DFT results

Compound  Space group  Case  Method  Remark  Result
PbBi4Te7  P-3m1, #164  CB electrons  r2SCAN + spin-orbit coupling  The undoped crystal's own electrons and holes change the coefficient by 10 μV/K or more up to 10¹⁹ per cm³ at 300 K, up to 10¹⁹ at 600 K and up to 10²⁰ at 900 K, and the second set's often at heavier doping and lower temperature too. Those values, of which some even have their sign reversed, hang on the gap, and on giving electrons and holes the same relaxation time. r2SCAN usually makes a gap too narrow. HSE06 gives these bands a gap of 0.07 eV  thermoelectric power at 300 K and a carrier density of 1e+18 cm⁻³ -40 μV/K; thermoelectric power at 300 K and a carrier density of 1e+19 cm⁻³ -163 μV/K; thermoelectric power at 300 K and a carrier density of 1e+20 cm⁻³ -48 μV/K
Ca2MgSbN  P4/mmm, #123  CB electrons  r2SCAN + spin-orbit coupling  The undoped crystal's own electrons and holes change the coefficient by 10 μV/K or more up to 10¹⁹ per cm³ at 300 K, up to 10¹⁹ at 600 K and up to 10²⁰ at 900 K, and the second set's often at heavier doping and lower temperature too. Those values, of which some even have their sign reversed, hang on the gap, and on giving electrons and holes the same relaxation time. r2SCAN usually makes a gap too narrow. HSE06 gives these bands a gap of 0.05 eV  thermoelectric power at 300 K and a carrier density of 1e+18 cm⁻³ 2 μV/K; thermoelectric power at 300 K and a carrier density of 1e+19 cm⁻³ -126 μV/K; thermoelectric power at 300 K and a carrier density of 1e+20 cm⁻³ -41 μV/K
lithium tetrafluoroantimonate (LiSbF4)  P213, #198  CB electrons  r2SCAN + spin-orbit coupling  -  thermoelectric power at 300 K and a carrier density of 1e+18 cm⁻³ -769 μV/K; thermoelectric power at 300 K and a carrier density of 1e+19 cm⁻³ -571 μV/K; thermoelectric power at 300 K and a carrier density of 1e+20 cm⁻³ -372 μV/K; thermoelectric power at 300 K and a carrier density of 1e+21 cm⁻³ -172 μV/K
Ba2SrWO6  R-3, #148  free holes  r2SCAN + spin-orbit coupling  -  thermoelectric power at 300 K and a carrier density of 1e+18 cm⁻³ 817 μV/K; thermoelectric power at 300 K and a carrier density of 1e+19 cm⁻³ 618 μV/K; thermoelectric power at 300 K and a carrier density of 1e+20 cm⁻³ 420 μV/K; thermoelectric power at 300 K and a carrier density of 1e+21 cm⁻³ 218 μV/K
MgSn2O3  Pnma  electrons  HSE06 + spin-orbit coupling  -  thermoelectric power at 300 K and a carrier density of 1e+18 cm⁻³ -436 μV/K; thermoelectric power at 300 K and a carrier density of 1e+19 cm⁻³ -243 μV/K; thermoelectric power at 300 K and a carrier density of 1e+20 cm⁻³ -89 μV/K; thermoelectric power at 300 K and a carrier density of 1e+21 cm⁻³ -45 μV/K
LuAlO3  I4/mcm  electrons  r2SCAN + spin-orbit coupling  -  thermoelectric power at 300 K and a carrier density of 1e+18 cm⁻³ -452 μV/K; thermoelectric power at 300 K and a carrier density of 1e+19 cm⁻³ -258 μV/K; thermoelectric power at 300 K and a carrier density of 1e+20 cm⁻³ -94 μV/K; thermoelectric power at 300 K and a carrier density of 1e+21 cm⁻³ -22 μV/K
PtSnS4  C2/m, #12  CB electrons  HSE06 + spin-orbit coupling  -  thermoelectric power at 300 K and a carrier density of 1e+18 cm⁻³ -614 μV/K; thermoelectric power at 300 K and a carrier density of 1e+19 cm⁻³ -417 μV/K; thermoelectric power at 300 K and a carrier density of 1e+20 cm⁻³ -231 μV/K; thermoelectric power at 300 K and a carrier density of 1e+21 cm⁻³ -97 μV/K
bismuth selenoiodide (BiSeI)  Pnma, #62  free holes  r2SCAN + spin-orbit coupling  The undoped crystal's own electrons and holes change the coefficient by 10 μV/K or more up to 10¹⁸ per cm³ at 900 K, and the second set's often at heavier doping and lower temperature too. Those values hang on the gap, and on giving electrons and holes the same relaxation time. r2SCAN usually makes a gap too narrow. HSE06 gives these bands a gap of 1.39 eV  thermoelectric power at 300 K and a carrier density of 1e+18 cm⁻³ 610 μV/K; thermoelectric power at 300 K and a carrier density of 1e+19 cm⁻³ 412 μV/K; thermoelectric power at 300 K and a carrier density of 1e+20 cm⁻³ 220 μV/K; thermoelectric power at 300 K and a carrier density of 1e+21 cm⁻³ 70 μV/K